{"compound": "Sc₄Ni₂Cu₃", "space_group": "No. 164", "method": "r2SCAN", "NN Cu–Cu separation [Å]": 2.52, "Ni–Cu nearest-neighbor distance [Å]": 2.59, "Sc–Ni nearest-neighbor distance [Å]": 2.61, "Sc–Cu nearest-neighbor distance [Å]": 2.71}
{"compound": "Ti3Nb2Zn3", "space_group": "Immm", "method": "r2SCAN", "Ti–Zn nearest-neighbor distance [Å]": 2.76, "NN Nb–Nb separation [Å]": 2.79}
{"compound": "Zr₁₂InSn₃", "space_group": "No. 123", "method": "r2SCAN", "Zr–Sn nearest-neighbor distance [Å]": 3.14, "NN Zr–Zr separation [Å]": 3.14, "Zr–In nearest-neighbor distance [Å]": 3.16}
{"compound": "Li₂CuCdF₆", "space_group": "No. 15", "method": "r2SCAN+U", "Li–F nearest-neighbor distance [Å]": 1.85, "Cu–F nearest-neighbor distance [Å]": 1.89, "Cd–F nearest-neighbor distance [Å]": 2.22}
{"compound": "Bi₆HfO₈(PO₄)₂", "space_group": "No. 5", "method": "r2SCAN", "P–O nearest-neighbor distance [Å]": 1.51, "Hf–O nearest-neighbor distance [Å]": 2.01, "Bi–O nearest-neighbor distance [Å]": 2.19}
{"compound": "MgGeB₂O₆", "space_group": "No. 15", "method": "r2SCAN", "B–O nearest-neighbor distance [Å]": 1.44, "Ge–O nearest-neighbor distance [Å]": 1.79, "Mg–O nearest-neighbor distance [Å]": 1.98}
{"compound": "Ba₂NiPo₃O₁₂", "space_group": "No. 166", "method": "r2SCAN", "Ni–O nearest-neighbor distance [Å]": 1.91, "Po–O nearest-neighbor distance [Å]": 2.01, "Ba–O nearest-neighbor distance [Å]": 2.93}
{"compound": "Mn₂SnCl₆", "space_group": "No. 162", "method": "r2SCAN+U+rVV10", "Mn–Cl nearest-neighbor distance [Å]": 2.53, "Sn–Cl nearest-neighbor distance [Å]": 2.84}
{"compound": "reidite (ZrSiO4)", "space_group": "I41/a", "method": "r2SCAN", "Si–O nearest-neighbor distance [Å]": 1.65, "Zr–O nearest-neighbor distance [Å]": 2.15}
{"compound": "Na₂Ti₃Cl₈", "space_group": "No. 12", "method": "r2SCAN+U", "Ti–Cl nearest-neighbor distance [Å]": 2.56, "Na–Cl nearest-neighbor distance [Å]": 2.80}
{"compound": "NiSeO₂", "space_group": "No. 1", "method": "r2SCAN+U", "Se–O nearest-neighbor distance [Å]": 1.69, "Ni–O nearest-neighbor distance [Å]": 1.94}
{"compound": "Eu₂InSbO₇", "space_group": "No. 74", "method": "r2SCAN", "Sb–O nearest-neighbor distance [Å]": 1.97, "In–O nearest-neighbor distance [Å]": 2.14, "Eu–O nearest-neighbor distance [Å]": 2.24}